Calculated properties

compound, space group, method, E(VB) − E(VB−1) [eV]
BaMg2Cl6, P-31m, r2SCAN+rVV10, 0.00
HoI3O9, P2_1/c, r2SCAN, 0.00
BeLi2I4, I-42m, r2SCAN+rVV10, 0.13
ScAgCaSe3, Cmcm, r2SCAN, 0.00
VCdBiO5, Pna2_1, r2SCAN, 0.00
C10H12CdO8, C2/c, r2SCAN+rVV10, 0.00
HfRb2H6, Ama2, r2SCAN, 0.20
BiHgCaNa, F-43m, r2SCAN+rVV10, 0.93
C12H9BrN2O2S, P-1, r2SCAN+rVV10, 0.24
RbFrSO4, P3m1, r2SCAN, 0.00
RbAsBrF3, P-1, r2SCAN, 0.08
FrBiO3, R-3, r2SCAN, 0.00